Simulation summary

At the r²SCAN+rVV10 with HSE06 band edges level, the H$_\text{i}$ defect in Cd$_4$Te$_3$Se [P$\bar{4}$3m] (defect formation energy minimized over growth conditions) shows a defect formation energy of the +1 charge state for E$_F$ at the valence band edge of 0.80 eV and a defect formation energy of the -1 charge state for E$_F$ at the valence band edge of 3.33 eV.

At the r²SCAN with HSE06 band edges level, the Al$_\text{Li}$ defect in trigonal LiNbO$_3$ (defect formation energy minimized over growth conditions) (remark: further charges may be stable) shows a defect formation energy of the +2 charge state for E$_F$ at the valence band edge of -7.63 eV and a defect formation energy of the +1 charge state for E$_F$ at the valence band edge of -3.21 eV.

According to r²SCAN+rVV10 with HSE06 band edges, the Al$_\text{Zn}$ defect in AgCuZnSiTe$_4$ [I$\bar{4}$] (defect formation energy minimized over growth conditions) (remark: further charges may be stable) has a defect formation energy of the +1 charge state for E$_F$ at the valence band edge of 0.33 eV and a defect formation energy of the 0 charge state for E$_F$ at the valence band edge of 1.30 eV.

According to r²SCAN with HSE06 band edges, the Si$_\text{O}$ defect in HfO$_2$ [Pca2$_1$] (4a site at x = 0.13, y = 0.43, z = 0.36, growth conditions giving the lowest defect formation energy) (remark: further charges may be stable) has a defect formation energy of the +4 charge state for E$_F$ at the valence band edge of -8.50 eV, a defect formation energy of the +3 charge state for E$_F$ at the valence band edge of -4.83 eV, a defect formation energy of the +1 charge state for E$_F$ at the valence band edge of 2.07 eV, a defect formation energy of the 0 charge state for E$_F$ at the valence band edge of 5.98 eV, a defect formation energy of the -1 charge state for E$_F$ at the valence band edge of 10.61 eV and a defect formation energy of the -2 charge state for E$_F$ at the valence band edge of 15.13 eV.

At the r²SCAN with HSE06 band edges level, N on S's site in CdGa4As4S [R3m] (in the growth that favours it most) shows a defect formation energy of the 0 charge state for E$_F$ at the valence band edge of 2.00 eV and a defect formation energy of the -1 charge state for E$_F$ at the valence band edge of 2.04 eV.

At the r²SCAN with HSE06 band edges level, Cu vacancy in Cu2CdSnSe2S2 [C2] (in the growth that favours it most) shows a defect formation energy of the 0 charge state for E$_F$ at the valence band edge of 0.92 eV and a defect formation energy of the -1 charge state for E$_F$ at the valence band edge of 0.96 eV.

According to r²SCAN+rVV10 with HSE06 band edges, Se on Zn's site in Zn4TeSe3 [P-43m] (in the growth that favours it most) (remark: further charges may be stable) has a defect formation energy of the +2 charge state for E$_F$ at the valence band edge of 2.08 eV, a defect formation energy of the +1 charge state for E$_F$ at the valence band edge of 2.17 eV, a defect formation energy of the 0 charge state for E$_F$ at the valence band edge of 2.57 eV, a defect formation energy of the -1 charge state for E$_F$ at the valence band edge of 4.15 eV and a defect formation energy of the -2 charge state for E$_F$ at the valence band edge of 5.56 eV.

According to r²SCAN+rVV10 with HSE06 band edges, the N$_\text{S}$ defect in Bi$_4$Se$_3$S$_3$ [Pmc2$_1$] (2a site at x = 0, y = 0.31, z = 0.87, growth conditions giving the lowest defect formation energy) (remark: further charges may be stable) has a defect formation energy of the +3 charge state for E$_F$ at the valence band edge of 1.17 eV, a defect formation energy of the +2 charge state for E$_F$ at the valence band edge of 1.86 eV, a defect formation energy of the +1 charge state for E$_F$ at the valence band edge of 2.46 eV and a defect formation energy of the -1 charge state for E$_F$ at the valence band edge of 3.68 eV.

According to r²SCAN+rVV10 with HSE06 band edges, interstitial Sb in SrMg2Sb2 [P-3m1] (in the growth that favours it most) (remark: further charges may be stable) has a defect formation energy of the +3 charge state for E$_F$ at the valence band edge of 1.37 eV, a defect formation energy of the +2 charge state for E$_F$ at the valence band edge of 1.60 eV, a defect formation energy of the +1 charge state for E$_F$ at the valence band edge of 2.07 eV, a defect formation energy of the 0 charge state for E$_F$ at the valence band edge of 2.94 eV, a defect formation energy of the -1 charge state for E$_F$ at the valence band edge of 3.82 eV and a defect formation energy of the -2 charge state for E$_F$ at the valence band edge of 5.62 eV.

At the r²SCAN+rVV10 with HSE06 band edges level, Sb vacancy in Al2BiSb [I-42d] (in the growth that favours it most) shows a defect formation energy of the +3 charge state for E$_F$ at the valence band edge of 3.21 eV, a defect formation energy of the +2 charge state for E$_F$ at the valence band edge of 3.10 eV, a defect formation energy of the +1 charge state for E$_F$ at the valence band edge of 2.68 eV, a defect formation energy of the 0 charge state for E$_F$ at the valence band edge of 3.33 eV, a defect formation energy of the -1 charge state for E$_F$ at the valence band edge of 3.46 eV and a defect formation energy of the -2 charge state for E$_F$ at the valence band edge of 4.54 eV.

According to r²SCAN with HSE06 band edges, O vacancy in La2MoO6 [I41/acd] (site 16e at 0.24 0 0.25, in the growth that favours it most) (remark: further charges may be stable) has a defect formation energy of the +2 charge state for E$_F$ at the valence band edge of -4.17 eV and a defect formation energy of the +1 charge state for E$_F$ at the valence band edge of -1.33 eV.

At the r²SCAN with HSE06 band edges level, Al on Zn's site in chalcopyrite ZnGeP2 [I-42d] (in the growth that favours it most) (remark: further charges may be stable) shows a defect formation energy of the +1 charge state for E$_F$ at the valence band edge of -0.65 eV and a defect formation energy of the 0 charge state for E$_F$ at the valence band edge of 1.21 eV.

According to r²SCAN+rVV10 with HSE06 band edges, the H$_\text{i}$ defect in MgCdTeSe [R3m] (defect formation energy minimized over growth conditions) has a defect formation energy of the +1 charge state for E$_F$ at the valence band edge of 1.22 eV and a defect formation energy of the -1 charge state for E$_F$ at the valence band edge of 2.80 eV.

According to r²SCAN with HSE06 band edges, the Ti$_\text{Al}$ defect in ABW-type RbAlSiO$_4$ (defect formation energy minimized over growth conditions) has a defect formation energy of the +1 charge state for E$_F$ at the valence band edge of -3.54 eV, a defect formation energy of the 0 charge state for E$_F$ at the valence band edge of 0.97 eV and a defect formation energy of the -1 charge state for E$_F$ at the valence band edge of 7.69 eV.

At the r²SCAN+rVV10 with HSE06 band edges level, the Bi$_\text{K}$ defect in α-NaFeO2-type KBiS$_2$ (defect formation energy minimized over growth conditions) (remark: further charges may be stable) shows a defect formation energy of the +2 charge state for E$_F$ at the valence band edge of -2.74 eV, a defect formation energy of the +1 charge state for E$_F$ at the valence band edge of -0.61 eV and a defect formation energy of the 0 charge state for E$_F$ at the valence band edge of 1.52 eV.

According to r²SCAN with HSE06 band edges, the V$_\text{Mg}$ defect in MgSn$_2$O$_3$ [Pnma] (defect formation energy minimized over growth conditions) has a defect formation energy of the 0 charge state for E$_F$ at the valence band edge of 2.73 eV, a defect formation energy of the -1 charge state for E$_F$ at the valence band edge of 2.76 eV and a defect formation energy of the -2 charge state for E$_F$ at the valence band edge of 2.91 eV.